CeSnO4 [P4/mmm]; DFT (r2SCAN) (remark: without LO-TO splitting); ω_max(Γ) 621 cm-1
ScAlWO6 [P-31c]; DFT (r2SCAN) (remark: without LO-TO splitting); ω_max(Γ) 829 cm-1
K2AuBi [Cmcm]; r2SCAN+rVV10 (remark: without LO-TO splitting); ω_max(Γ) 156 cm-1
AgIn4 [C2/m]; DFT (PBEsol) (remark: without LO-TO splitting); ω_max(Γ) 124 cm-1